First-principles data

compound & space group & theory & logarithmic derivative of the magnetic moment with respect to volume & bulk modulus B [GPa] \\
\hline
GdCBr & C2/m, #12 & r²SCAN+rVV10 & 0.02 & 30.7 \\